First-principles data

With r2SCAN+rVV10, we obtain for C11H19N4O4P in P-1 a cell volume per atom of 8 Å³ per atom. With r²SCAN, we obtain for V8Ga3 in C2/m a PDOS(EF) of vanadium 3d orbitals per eV per atom of V of 0.83, a PDOS(EF) of gallium 4s orbitals per eV per atom of Ga of 0.019 and a PDOS(EF) of gallium 4p orbitals per eV per atom of Ga of 0.18.